Computed values

Cu₄NaP₂ in P4₂/mnm, #136; PBEsol, at 300 K with vibrations; vibrationally corrected PBEsol equilibrium volume at 300 K 13.77 Å³/atom
K3Ni6Ge2P4 in Cm; PBEsol, at 300 K with vibrations; vibrationally corrected PBEsol equilibrium volume at 300 K 19.53 Å³/atom
Al₂PdMo₂B₂ in Cmmm, #65; PBEsol, at 300 K with vibrations; vibrationally corrected PBEsol equilibrium volume at 300 K 11.93 Å³/atom
Ti₄Hf₂CN in Immm, #71; PBEsol, at 300 K with vibrations; vibrationally corrected PBEsol equilibrium volume at 300 K 14.92 Å³/atom
NiMoP₂ in P6₃/mmc, #194; PBEsol, at 300 K with vibrations; vibrationally corrected PBEsol equilibrium volume at 300 K 13.23 Å³/atom
SrSiF6 in R-3m; PBEsol, at 300 K with vibrations; vibrationally corrected PBEsol equilibrium volume at 300 K 12.01 Å³/atom